Task: estimate the RPBE result for an α-moly disilicide(110) slab (I4/mmm).
Answer: barrier to splitting gaseous NH3 in RPBE 0.92 eV, barrier to splitting adsorbed NH3 in RPBE 1.61 eV, transition-state energy for splitting NH3 in RPBE 0.92 eV, adsorption energy of whole NH3 in RPBE -0.70 eV and energy of NH3's fragments side by side in RPBE 0.35 eV